Calculated properties

r²SCAN gives YFe₄Si₂ (Pnnm, #58) (remark: the magnetic order is undecided) a highest magnetic moment on any atom of 2.58 Bohr magnetons, a net magnetization of 1.07 T and a magnitude of the spin polarization at the Fermi level of 25 %.